Computed values

Compound; Space group; System; Method; Remark; Result
CsHS2O6F2; C2/c; holes; r2SCAN + spin-orbit coupling; The holes are so heavy that they may hop rather than move in bands, which the calculation assumes; "Seebeck coefficient S at T = 300 K and doping concentration 1e+18 cm⁻³ 751 uV/K; Seebeck coefficient S at T = 300 K and doping concentration 1e+19 cm⁻³ 553 uV/K; Seebeck coefficient S at T = 300 K and doping concentration 1e+20 cm⁻³ 354 uV/K; Seebeck coefficient S at T = 300 K and doping concentration 1e+21 cm⁻³ 152 uV/K"
orthorhombic PbTl2SiO4; No. 31; -; r2SCAN+rVV10; -; "hole density-of-states effective mass 1.4 m₀; effective density of states in the valence band at 300 K 4.1e+19 per cm³; energy spacing of the two uppermost valence bands 0.69 eV"
TaWN2; Cmc21; Sb substituting for Ta, 1 in 8; r2SCAN; -; "cell length a 5.813 Å; unit-cell edge length b 5.838 Å; unit cell dimension c 5.048 Å; mean distance between the dopant and its 6 nearest neighbours 2.376 Å; relative change in volume per atom 2.300 %"
Rb2P3; Fmmm; -; r2SCAN+rVV10; -; "max. phonon frequency 521 cm-1; phonon band center 178 cm-1; Debye characteristic temperature from the first moment of the phonon spectrum 341 K; largest gap in the phonon spectrum 146 cm-1; phonon zero-point energy EZP 33.1 meV per atom; cV(298 K) 0.431 kJ/(kg K)"
orthorhombic GaSr2AsSe5; No. 36; -; r2SCAN+rVV10 shifted to the HSE06 gap; -; "theoretical absorption edge offset above Eg 0.58 eV; direct absorption edge (α = 10 μm⁻¹) 2.62 eV; α_dir(589 nm) 0.00 per μm; maximum theoretical PV efficiency for a 0.5-micrometer-thick absorber (direct absorption only) 12.3 %"
orthorhombic bismuth magnesium oxide Bi2MgO5; No. 61; -; r2SCAN shifted to the HSE06 gap; -; "theoretical absorption edge offset above Eg 0.61 eV; direct absorption edge (α = 10 μm⁻¹) 2.84 eV; α_dir(589 nm) 0.32 per μm; maximum theoretical PV efficiency for a 0.5-micrometer-thick absorber (direct absorption only) 13.9 %"
monoclinic potassium chromium oxide KCr3O8; No. 12; -; r2SCAN+U; -; "formation energy relative to the convex hull 0.0 meV per atom; calculated density 3.02 g cm⁻³"
zinc-blende InP; F-43m; Be on In's site next to Be on In's site; HSE06; the host may rearrange around Be_In–Be_In(0); "(0/2−) transition level above the valence band 0.41 eV; (0/2−) transition level below the conduction band 0.94 eV"
orthorhombic platinum gallium chromium oxide Pt2GaCrO8; No. 65; at a temperature of 300 K; r2SCAN; -; "phonon frequency below which 50% of the heat is carried for a grain size of 100 nm 125 cm-1; phonon frequency below which 90% of the heat is carried for a grain size of 100 nm 237 cm-1"
monoclinic strontium beryllium fluoride SrBeF4; No. 14; free holes; HSE06 + spin-orbit coupling; The holes are so heavy that they may hop rather than move in bands, which the calculation assumes; "(S²σ/τ)_max at T = 300 K 9.7 ×10¹⁰ W/(m K² s); (S²σ/τ)_max at T = 600 K 11 ×10¹⁰ W/(m K² s); (S²σ/τ)_max at T = 900 K 10 ×10¹⁰ W/(m K² s)"
magnesium oxide MgO; -; Al_Mg-B_Mg complex; r2SCAN; "Al_Mg–B_Mg(-3) can rearrange into a lower defect; Al_Mg–B_Mg(-3) has rearranged away from the named sites; the host may rearrange around Al_Mg–B_Mg(-3); some electrons of Al_Mg–B_Mg(-3) may be the host's own; Al_Mg–B_Mg can rearrange into a lower defect"; metastable (2−/3−) triple acceptor level above the valence band 5.63 eV
tetragonal platinum vanadium oxide PtVO4; No. 109; -; r2SCAN+U; -; magnetic moment per atom 0.00 μ_B/atom
orthorhombic ordered W1.5Mo1.5Al; No. 25; -; MACE-MPA-0 (machine-learned potential); -; cell volume per atom 15.4 Å3/atom
LiMgCuAl; F-43m; (331) surface; r2SCAN; -; E_surf 1.07 J/m²
monoclinic Ta2Ce2O7Cl2; No. 12; -; r2SCAN+U; -; "stiffness coefficient c11 176 GPa; stiffness coefficient c12 68.2 GPa; stiffness coefficient c13 109 GPa; stiffness coefficient c22 332 GPa; stiffness coefficient c23 88.4 GPa; stiffness coefficient c33 234 GPa"
a-Ga–Ge–Te–S (7 at.% Ga, 21 at.% Ge, 29.5 at.% Te and 42.5 at.% S); -; -; HSE06; a learned potential made the glass; theoretical Eg excluding tail states 1.885 eV